CaZrO$_{3}$ (space group P4mm, tetragonal); r²SCAN; cell volume V 70.95 Å³; number of atoms in the cell 5
Ba$_{2}$SiO$_{4}$ (space group I4/mmm, tetragonal); rigid-ion Morse (force field); unit cell volume 199.4 Å³; number of atoms in the cell 14
InScN$_{2}$ (space group P3m1, trigonal); r²SCAN; cell volume 59.68 Å³; number of formula units Z 1; volume per atom 14.92 Å³
La$_{2}$CuZn (space group Fm$\bar{3}$m, cubic); r²SCAN; cell volume V (Z = 4) 407.2 Å³; volume per atom 25.45 Å³